| Compound | Symmetry | Method | Remark | Fraction of the bulk semilocal band gap retained at the surface [%] |
|---|---|---|---|---|
| cubic dysprosium stannate | No. 227 | derived from a search for surface states (r2SCAN) | 4f levels left out | 73 |